Calculated properties

compound	symmetry	theory	result
GaLaPtY	Amm2	r2SCAN	unit cell volume 199.2 Å³; number of formula units Z 2
CdPb3SeTe3	P4/mmm	PET-OMat-S (machine-learned potential)	unit cell volume (Z = 1) 262.3 Å³; volume per atom 32.79 Å³
GeSiV2	Pmmm	PET-OMAD-S (machine-learned potential)	unit cell volume 53.11 Å³; number of formula units Z 1; volume per atom 13.28 Å³
RuTa5	Cmmm	PET-OMat-S (machine-learned potential)	volume of the unit cell (12 atoms) 208.8 Å³; volume per atom 17.40 Å³